First-principles data

crystal; symmetry; functional; result
Ba3NF3; P2_1/m; DFT-r2SCAN; "energy above hull 41 meV/atom; cohesive energy 4.81 eV/atom; density 5.02 g/cm³"
interface of MgS with ZnxMg1−xS (x = 0.1875) (substrate: GaAs(001)); -; HSE06 with spin–orbit coupling; "electron barrier from the first layer into the second -0.139 eV; hole barrier from the first layer into the second -0.236 eV; calculated first layer's gap 4.534 eV; calculated second layer's gap 4.159 eV"
YScAl2; P4/mmm; DFT-r2SCAN; "absorption of a small sphere in water (400 to 700 nm) 13 μm²/μm³; absorption of a small sphere in water (700 to 1350 nm) 3.4 μm²/μm³"
La3RuPd2; P4/mmm; DFT-r2SCAN; states at the Fermi level 0.48 per eV per atom